Formula; Functional; Remark; Specific heat capacity in the harmonic approximation at 500 K [kJ/(kg K)]; Specific heat capacity in the harmonic approximation at 600 K [kJ/(kg K)]
amorphous Hf95Al5 oxynitride with 50% N; r²SCAN+rVV10; a learned potential made the glass; 0.294; 0.304